{"formula": "CuNiMg2", "sg": "Fm-3m", "xc": "DFT-PBE", "magnetic moment per formula unit [μB]": 0.00}
{"formula": "SnSr2Na3KAs4", "sg": "P63cm", "xc": "r2SCAN+rVV10", "magnetic moment [μB per formula unit]": 0.00}
{"formula": "ScHfN2", "sg": "P4/nmm", "xc": "DFT-r2SCAN", "net moment [μB/formula unit]": 0.00}
{"formula": "CsLuSeO3Br2", "sg": "P21/c", "xc": "DFT-HSE06", "total magnetic moment per formula unit [μB]": 0.00}
{"formula": "Ga2InBa6", "sg": "Immm", "xc": "DFT-r2SCAN", "net moment per formula unit [μB]": 0.98}
{"formula": "AlHg2Li2", "sg": "R-3m", "xc": "DFT-r2SCAN", "magnetic moment [μB/formula unit]": 0.00}
{"formula": "L12-ordered Pt3Ni", "xc": "SCAN", "remark": "doubtful; other calculations of this phase find no net moment", "total spin moment [μB per formula unit]": 1.79}
{"formula": "β-palladium(II) chloride", "xc": "r2SCAN+rVV10", "net moment per formula unit [μB]": 0.00}
{"formula": "V2MgO5", "sg": "Cmcm", "xc": "r2SCANh", "total spin moment [μB per formula unit]": 0.00}
{"formula": "Rb2Fe2O9As2", "sg": "Pnma", "xc": "r2SCAN+U", "total spin moment per formula unit [μB]": 0.00}
{"formula": "V4GaNaK4O14", "sg": "P-4", "xc": "r2SCAN+U", "net moment per formula unit [μB]": 0.00}
{"formula": "Ti3Al", "sg": "P63/mmc", "xc": "DFT-r2SCAN", "magnetic moment [μB per formula unit]": 0.00}
{"formula": "Ga2NiCo", "sg": "Cmcm", "xc": "DFT-r2SCAN", "net magnetic moment [μB/formula unit]": 1.30}
{"formula": "Sn3O4F4", "sg": "P2/c", "xc": "r2SCAN+rVV10", "total spin moment [μB per formula unit]": 0.00}
{"formula": "TlI-type tin monosulfide", "xc": "rev-vdW-DF2", "net magnetic moment per formula unit [μB]": 0.00}
{"formula": "Hf2LiS3", "sg": "Fddd", "xc": "DFT-r2SCAN", "net moment per formula unit [μB]": 0.00}
{"formula": "Pt2NiTi", "sg": "P4/mmm", "xc": "DFT-r2SCAN", "magnetic moment per formula unit [μB]": 0.00}
{"formula": "Pt4Cr", "sg": "I4/m", "xc": "DFT-PBEsol", "remark": "another spin order may be lower", "net magnetic moment [μB/formula unit]": 1.14}
{"formula": "NbSn2AlO6", "sg": "R3", "xc": "DFT-r2SCAN", "net magnetic moment [μB per formula unit]": 0.00}
{"formula": "BaAlBO6C", "sg": "R3c", "xc": "DFT-PBE", "magnetic moment per formula unit [μB]": 0.00}
{"formula": "Hf6Sr2N9", "sg": "P-31m", "xc": "DFT-r2SCAN", "total magnetic moment [μB/formula unit]": 0.00}
{"formula": "FeSr2H6", "sg": "Fm-3m", "xc": "r2SCAN+rVV10", "magnetic moment [μB/formula unit]": 0.00}
{"formula": "GaNi2Pd", "sg": "P4/mmm", "xc": "rMS-RPBEl", "total spin moment [μB per formula unit]": 0.93}
{"formula": "NbPaO5", "sg": "C2/m", "xc": "DFT-r2SCAN", "magnetic moment [μB/formula unit]": 0.00}